crystal; space group; system; method; result
Cl3O3Ta2; Amm2, No. 38; gap: G0W0, wavelength: 428, thickness: 500; r2SCAN; calculated Kane energy at the minimum direct band gap 0.00 eV
schafarzikite-type NiO4Sb2; -; -; r2SCAN+U; "calculated Kane energy at the minimum direct band gap 0.00 eV; calculated offset of the absorption edge above Eg 0.31 eV; optical anisotropy Δn (589 nm) 0.071; index of refraction at 589 nm 2.36"
ordered Mg0.4Cd0.6Se; I-4m2, No. 119; -; r2SCAN; calculated Kane energy at the minimum direct band gap 6.69 eV
GeNaO4Y; Pnma, No. 62; -; r2SCAN; calculated Kane energy at the minimum direct band gap 1.60 eV
BiCaO5Ta; P2_1, No. 4; gap: HSE06, wavelength: 589, thickness: 500; r2SCAN; calculated Kane energy at the minimum direct band gap 0.85 eV
AgAl2CuTe4; I-4, No. 82; -; r2SCAN; calculated Kane energy at the minimum direct band gap 2.79 eV